{"compound": "LaRu2CP", "space_group": "Cmcm", "method": "r²SCAN", "bulk modulus [GPa]": 182}
{"compound": "YAuTe2", "space_group": "Amm2", "method": "HSE06 with spin–orbit coupling", "undoped Seebeck coefficient (c, 300 K) [μV/K]": 2, "undoped Seebeck coefficient (c, 600 K) [μV/K]": 10, "undoped Seebeck coefficient (c, 900 K) [μV/K]": 45}